NiCu3 (No. 221); r2SCAN; transition temperature T_c calculated with μ* set to 0.10 0.00 K; transition temperature T_c calculated with μ* set to 0.16 0.00 K
Sr3Ni2H9 (I4/mmm), (112) surface; r2SCAN; WF 2.69 eV
Pd3S (No. 63), mobile holes (h⁺); r²SCAN with spin–orbit coupling (remark: The undoped crystal's own electrons and holes change the coefficient by 10 μV/K or more up to 10²¹ per cm³ at 300 K, up to 10²¹ at 600 K and up to 10²¹ at 900 K, and the second set's often at heavier doping and lower temperature too. Those values, of which some even have their sign reversed, hang on the overlap, and on giving electrons and holes the same relaxation time. r2SCAN can close a real gap. HSE06 gives these bands no gap); Seebeck coefficient α for a doping density of 1e+18/cm³ at 600 K -6 μV/K; Seebeck coefficient α for a doping density of 1e+19/cm³ at 600 K -6 μV/K; Seebeck coefficient α for a doping density of 1e+20/cm³ at 600 K -5 μV/K; Seebeck coefficient α for a doping density of 1e+21/cm³ at 600 K 6 μV/K
Rh2AuZn9 (No. 123); r2SCAN; imaginary part of the interband dielectric function at 0.5 eV 96; imaginary part of the interband dielectric function at 0.75 eV 62; imaginary part of the interband dielectric function at 1 eV 60; imaginary part of the interband dielectric function at 1.25 eV 29; imaginary part of the interband dielectric function at 1.5 eV 17; imaginary part of the interband dielectric function at 2 eV 12
SrAl4O7 (strontium dialuminate) (No. 15), Sr_i defect, at the chemical potential limit most favorable to the defect; r²SCAN with HSE06 band edges (remark: further charges may be stable); ΔE_f(q = +2) with the Fermi energy at the VBM -5.60 eV
TlRhBr6 (No. 12); r²SCAN+rVV10 shifted to the HSE06 gap; refractive index n (λ → ∞) 2.33; electronic dielectric constant 5.45; index of refraction at 589 nm 2.81; long-wavelength refractive-index anisotropy 0.378; double refraction for 589 nm light 0.722; lowest photon energy with direct absorption coefficient α_dir ≥ 1 μm⁻¹ 2.18 eV
NiGaCr4S8(110) surface (No. 216), terminated by S (out of CrS2), with CrS (out of CrS2), NiGaCr2S4 and CrS2 beneath; r2SCAN; outward relaxation of surface S atoms relative to the slab center 0.00 angstrom
Co3Pt (Pm-3m), (211) surface; r2SCAN; WF 4.70 eV
YScSeS (No. 160); r2SCAN; calculated bandgap energy 0.00 eV
dreyerite (bismuth vanadate); HISS; minimum optical phonon frequency ω_min at the Γ point (imaginary modes negative) 49.02 cm⁻¹
Mg2TeI2 (R-3m), (0001) surface; HSE06, as a correction to r²SCAN+rVV10; surface ionization potential from the HSE06 hybrid functional 5.86 eV; E_vac − E_CBM (HSE06, most stable face) 3.51 eV
stannite CuZn2GaS4; r2SCAN; E_f -0.85 eV per atom
YMgRh4In2 (No. 123); r2SCAN; mean on-site interatomic force constant (IFC) for Y 169 N/m; mean on-site interatomic force constant (IFC) for Mg 96 N/m; mean on-site interatomic force constant (IFC) for Rh 124 N/m; mean on-site interatomic force constant (IFC) for In 150 N/m
FrAg2AuS2 (C2/m); r²SCAN+rVV10; volume per atom 29.1 A^3/atom
Ba4In2Te2Se5 (No. 127), V_Ba defect, 4g site at (0.15, 0.66, 0); r²SCAN+rVV10 with HSE06 band edges (remark: further charges may be stable); number of unpaired electrons in the 0 charge state 0.00; number of unpaired electrons in the -1 charge state 1; number of unpaired electrons in the -2 charge state 0.00
Cu3Mn3O8 (P43212); r²SCAN+U; absolute difference between majority- and minority-spin VBM energies 0.39 eV; opposite-spin CBM relative to the overall CBM 1.29 eV
LaAu2Ge2 (No. 129); r2SCAN; ρλ product along the least favorable axis 33.3 ×10⁻¹⁶ Ω m²
Mn2GaC (No. 12); PBEsol (remark: doubtful: it relaxed to a cell whose proportions differ from the given one's by over 8%; without LO-TO splitting); highest Γ-point phonon frequency 663 cm⁻¹
NbIBrCl2 (Immm); r²SCAN+rVV10; formation energy relative to the convex hull 3 meV per atom; cohesive energy 3.70 eV per atom; crystal density 4.30 g/cc; spin-orbit-corrected formation energy per atom -1.228 eV per atom
ordered Cd0.5Zn0.5S0.5Se0.5 (No. 25); SG4; minimum optical phonon frequency ω_min at the Γ point (imaginary modes negative) 57.45 cm⁻¹
Cr2TiSe4 (No. 12); r²SCAN, with independent particles; k (film, λ = 365 nm) 1.50; index of refraction of the film at 365 nm 2.90
α-calcium pyrophosphate, mobile holes (h⁺); r²SCAN with spin–orbit coupling (remark: The holes are so heavy that they may hop rather than move in bands, which the calculation assumes); Seebeck coefficient α for a doping density of 1e+18/cm³ at 900 K 839 μV/K; Seebeck coefficient α for a doping density of 1e+19/cm³ at 900 K 641 μV/K; Seebeck coefficient α for a doping density of 1e+20/cm³ at 900 K 442 μV/K; Seebeck coefficient α for a doping density of 1e+21/cm³ at 900 K 244 μV/K
LaRhF6 (Fm-3m); r2SCAN; 5d-projected electron count per La site in the occupied bands 0.9; La 5d-band center vs. VBM (occupied states) -4.67 eV; 4f-projected electron count per La site in the occupied bands 0.2; La 4f-band center vs. VBM (occupied states) -4.06 eV; 4d-projected electron count per Rh site in the occupied bands 7.0; Rh 4d-band center vs. VBM (occupied states) -1.73 eV
YTaO4(010) covered by Os(0001); r²SCAN+rVV10 (remark: this method failed a lab check: a work of adhesion's change between two substrates); work of separation W_sep 0.85 J m-2; W_adh (upper limit 2 × metal surface energy) 0.85 J m-2; equilibrium wetting angle θ_eq 140 degrees